{"compound": "CrRhPd6", "space_group": "P4/mmm", "method": "GGA-PBEsol", "remark": "doubtful", "mean atomic volume [Å³ per atom]": 14}
{"compound": "Ba10N5ICl4", "space_group": "R-3m", "method": "r²SCAN+rVV10", "V_zz(I) [×10²¹ V/m²]": 15.6, "EFG asymmetry parameter η at the I site": 0.00, "absolute value of eQV_zz/h at the iodine nucleus [MHz]": 259, "highest ν_NQR(I) [MHz]": 77.6}
{"compound": "Cu₈Zn₂Ga", "space_group": "Immm", "method": "r²SCAN", "Cu 3d partial density of states at the Fermi level per eV per Cu atom": 0.11, "Zn 3d partial density of states at the Fermi level per eV per Zn atom": 0.008, "Ga 4s partial density of states at the Fermi level per eV per Ga atom": 0.098, "Ga 4p partial density of states at the Fermi level per eV per Ga atom": 0.54}
{"compound": "Pd₂CrO₆", "space_group": "P-1", "system": "for T = 600 K", "method": "r²SCAN+rVV10", "phonon frequency below which 50% of the heat is carried for a grain size of 100 nm [1/cm]": 113, "phonon frequency below which 90% of the heat is carried for a grain size of 100 nm [1/cm]": 244}
{"compound": "BaNb₂N₄", "space_group": "Cc", "method": "r²SCAN", "remark": "signs depend on the cell's orientation", "piezoelectric constant e31 [C/m2]": -0.08, "piezoelectric constant e32 [C/m2]": -0.30, "piezoelectric constant e33 [C/m2]": -0.97, "piezoelectric constant e35 [C/m2]": -0.12}
{"compound": "Cs5Tl2Br12", "space_group": "P-1", "method": "r²SCAN+rVV10", "net spin moment [μ_B/atom]": 0.1}
{"compound": "Ba₂ZnO₃", "space_group": "C2/c", "method": "r²SCAN", "elastic constant C44 [GPa]": 39.6, "elastic constant C55 [GPa]": 46.0, "elastic constant C66 [GPa]": 23.6, "elastic constant C15 [GPa]": -10.6, "elastic constant C25 [GPa]": -2.5, "elastic constant C35 [GPa]": -0.5}
{"compound": "KGdSe₂", "space_group": "R-3m", "method": "r²SCAN+rVV10", "d_NN(Gd–Se) [Å]": 2.90, "d_NN(K–Se) [Å]": 3.28}
{"compound": "Ti₂V₄Al₃C₃", "space_group": "C2/c", "method": "r²SCAN", "Re(ε) at 633 nm": 7.3, "imaginary dielectric function ε_2(633 nm)": 17}
{"compound": "2H-molybdenum(IV) sulfide", "space_group": "P6₃/mmc", "system": "P in an interstitial position, at the allowed chemical potentials that minimize its formation energy", "method": "r²SCAN+rVV10 with HSE06 band edges", "E_form at the VBM (q = +3) [eV]": 3.41, "E_form at the VBM (q = +2) [eV]": 3.38, "E_form at the VBM (q = 0) [eV]": 3.52, "E_form at the VBM (q = -1) [eV]": 3.61}
{"compound": "In₂Al₃P₅(100)", "space_group": "C2", "system": "film thickness 4.4 Å", "method": "HSE", "computed band gap [eV]": 1.3}
{"compound": "Sc₃CoAl₅", "space_group": "Amm2", "method": "r²SCAN", "Sc 3d electron count per atom (filled states)": 1.9, "DOS-weighted average of E − E_F over occupied Sc 3d states [eV]": -1.50, "Co 3d electron count per atom (filled states)": 8.1, "DOS-weighted average of E − E_F over occupied Co 3d states [eV]": -1.52, "Al 3p electron count per atom (filled states)": 2.4, "DOS-weighted average of E − E_F over occupied Al 3p states [eV]": -2.76}